Computed values

[vdW-DF3-opt2] V2GeC (space group P63/mmc) (remark: without LO-TO splitting): highest zone-center phonon = 683 cm-1
[DFT-r2SCAN] NdFe6Ga6 (space group Immm): bulk modulus = 111 GPa
[PET-MAD-S 1.6 (machine-learned potential)] Sc2La2Ge2N (space group I4/mmm) (remark: without LO-TO splitting): highest zone-center phonon = 413 cm-1
[rVV10] C14H10Sb4 (space group P-1): Poisson's ratio (Hill average) = 0.285
[DFT-r2SCAN] Cs3CaCd2F9 (space group P-3m1): electrons per atom (filled shells, Cs 5p) = 5.9, band centre from the valence band top (filled shells, Cs 5p) = -4.87 eV, electrons per atom (filled shells, Cd 4d) = 9.9, band centre from the valence band top (filled shells, Cd 4d) = -4.85 eV, electrons per atom (filled shells, F 2p) = 5.8, band centre from the valence band top (filled shells, F 2p) = -1.34 eV
[DFT-r2SCAN] YTi2Rh4Al (space group R-3m): shear modulus = 25.9 GPa, Young's modulus = 72.9 GPa, Poisson ratio = 0.41, density = 8.07 g/cm³, hydrostatic bulk modulus = 121 GPa, universal anisotropy index = 6.7
[HSE06 with spin–orbit coupling] InPS4 (space group I-4), electrons: highest power factor over relaxation time (with a coefficient of at least 100 microvolt per K, 300 K) = 8.9 ×10¹⁰ W/(m K² s)
[DD-RSH-CAM] RbKSb2S4 (space group C2), +1.6% biaxial strain in the (001) plane: calculated smallest direct gap = 3.174 eV
[r2SCAN+rVV10 with HSE06 band edges] Sc2TeS2 (space group Immm), F on Te's site (remark: further charges may be stable): transition level above valence band (+1/0) = 1.50 eV, transition level below conduction band (+1/0) = 0.03 eV
[DFT-HSE06] monoclinic hafnium oxide (space group P21/c), S substituting for O adjacent to Sc substituting for Hf (remark: S_O–Sc_Hf(+5) may not be converged; a level of S_O–Sc_Hf may be missing): transition level above valence band (+5/+3) = 1.31 eV, transition level below conduction band (+5/+3) = 4.38 eV
[HSE12s] Al3InSc2N6 (space group Pmm2), Cd substituting for Al (site 3 of 3), 1-in-12 replacement: calculated widest gap near the Fermi level = 1.369 eV, calculated gap between filled and empty levels = 0.773 eV, net spin moment of the cell = 1 μB, largest spin moment on one atom = 0.213 μB
[BLYP] Au3LiNa2C6 (space group R32): calculated band gap = 2.08 eV
[DFT-r2SCAN] Ca4Ga2N (space group I41/amd): absorption of a small sphere in water (400 to 700 nm) = 18 μm²/μm³, absorption of a small sphere in water (700 to 1350 nm) = 4.7 μm²/μm³
[r2SCAN shifted to the HSE06 gap] K2GePoO6 (space group R3): refractive index at 589 nm (across c) = 2.04, refractive index at 589 nm (along c) = 1.87
[DFT-r2SCAN] Yb(NH2)2 (space group I41/amd): interband ε2 (0.5 eV) = 4.0, interband ε2 (0.75 eV) = 1.4, interband ε2 (1 eV) = 1.2, interband ε2 (1.25 eV) = 1.6, interband ε2 (1.5 eV) = 1.9, interband ε2 (2 eV) = 2.1
[DFT-r2SCAN] SnRhCuS4 (space group Imma): energy above hull = 0.0 meV/atom, cohesive energy = 4.08 eV/atom, density = 5.25 g/cm³, formation energy with spin-orbit coupling = -0.586 eV/atom